Computed values

ZnInAl (P21/m) was studied in r2SCAN, where its per-atom electron population of the occupied Zn(3d) states equals 9.9, its centroid of the occupied Zn 3d PDOS (E_F = 0) equals -7.96 eV, its per-atom electron population of the occupied In(5s) states equals 1.3, its centroid of the occupied In 5s PDOS (E_F = 0) equals -4.89 eV, its per-atom electron population of the occupied In(5p) states equals 2.0 and its centroid of the occupied In 5p PDOS (E_F = 0) equals -3.45 eV.
Li2In2GeS6 (Cc) was studied in r2SCAN, where its conduction-band density-of-states effective mass equals 0.46 m0, its CB effective density of states at 300 K equals 7.7e+18 per cm³, its gap to the next-higher conduction band equals 0.40 eV, its effective hole mass equals 1.5 m0, its DOS effective mass m*_DOS (holes) equals 1.6 m0 and its hole effective density of states (Nv) at 300 K equals 5.1e+19 per cm³.